First-principles data

formula & symmetry & system & theory & calculated total in-gap energy width of surface states [eV] & calculated extension of filled surface states into the gap from the valence band edge [eV] & calculated extension of empty surface states into the gap from the conduction band edge [eV] \\
\hline
Ca3CdO4 & Cmmm & face: (0 2 1) & a search for surface states (r2SCAN) & 0.42 & 0.17 & 0.24 \\